Simulation summary

At the r2SCAN+U level, Mn3WO6 (R-3) shows an E_f(V_O) at the surface of 4.24 eV.